DFT results

Heusler InAg2Dy by DFT (PBEsol) (remark: 4f moments left out) -> total magnetization 0.00 μB per formula unit
MgBaSbH in P3m1 by DFT (r2SCAN) -> total magnetization 0.00 μB per formula unit
TiZrCl2 in P3m1 by rev-vdW-DF2 -> total magnetization 0.00 μB per formula unit
rutile-type NiF2 by DFT (PBEsol) (remark: not the ground state) -> total magnetization 2.00 μB per formula unit
Sr6YCr(BO3)6 in R-3 by r²SCAN+U -> total magnetization 3.00 μB per formula unit
RaGa2O4 in P63 by DFT (r2SCAN) -> total magnetization 0.00 μB per formula unit
Ta2MnMgSe6 in P3 by r²SCAN+rVV10 (remark: the magnetic order is undecided) -> total magnetization 2.46 μB per formula unit
CaCu5-type Ni5La by HSEsol -> total magnetization 1.58 μB per formula unit
BeCo8LaSi4 in I4/mcm by DFT (r2SCAN) -> total magnetization 8.29 μB per formula unit
Zn2Fe3Ho in P6/mmm by PBEsol+SOC (remark: another spin order may be lower) -> total magnetization 8.89 μB per formula unit
V3TiSr4O12 in C2/m by PBE+U (remark: another spin order may be lower) -> total magnetization 3.0 μB per formula unit
NiAl3Ge3 in R-3m by DFT (r2SCAN) -> total magnetization 0.00 μB per formula unit